| Crystal | Symmetry | Case | Method | Result |
|---|---|---|---|---|
| Y2Zn5Al3 | P-4m2 | - | r2SCAN | states at the Fermi level per eV per atom of its element (Y 4d) 0.74; states at the Fermi level per eV per atom of its element (Zn 3d) 0.010; states at the Fermi level per eV per atom of its element (Al 3p) 0.22 |
| Y2S | P4/nmm | on the lattice of Sc2S | HSE06 | computed band gap 0.0 eV |